DFT results

Task: estimate the DFT-r2SCAN result for KOCN (R3m, #160).
Answer: volume of the conventional unit cell (hexagonal axes, Z = 3) 237.4 Å³

Q: What does r²SCAN+rVV10 give for MgZn4S5 (I-4)?
A: The volume of the unit cell is 399.0 Å³ and the number of formula units Z is 2.

Task: estimate the PW91 result for Heusler InNi2Mn.
Answer: cell volume V 221.6 Å³ and number of formula units Z 4

Q: What does optB88-vdW give for B2 ScAl (Pm-3m)?
A: The unit cell volume is 38.29 Å³ and the number of formula units Z is 1.

Q: What does DFT-r2SCAN give for IrW (Cmmm, #65)?
A: The conventional cell volume is 120.4 Å³, the number of atoms in the cell is 8 and the volume per atom is 15.05 Å³.

Task: estimate the AM05 result for L12 Cu3Au (Pm-3m).
Answer: conventional cell volume (4 atoms) 51.12 Å³

Q: What does DFT-r2SCAN give for BiB3O6 (R-3, #148)?
A: The conventional cell volume (hexagonal axes, Z = 6) is 705.0 Å³.

Task: estimate the revPBE result for Cu3Au-type Cu3Pt.
Answer: unit cell volume (Z = 1) 52.98 Å³

Q: What does r²SCAN+rVV10 give for Bi2Mg2Ba (P3m1, #156)?
A: The unit cell volume is 182.8 Å³ and the number of formula units Z is 1.

Q: What does DFT-r2SCAN give for CdTiO3 (R3c)?
A: The cell volume V (hexagonal axes) is 339.3 Å³, the number of formula units Z is 6 and the volume per atom is 11.31 Å³.

Task: estimate the AM05 result for Au2CaBa (P4/mmm, #123).
Answer: unit cell volume 106.5 Å³ and number of formula units Z 1

Task: estimate the r²SCAN+rVV10 result for FeWSi (F-43m, #216).
Answer: volume of the conventional unit cell (Z = 4) 166.4 Å³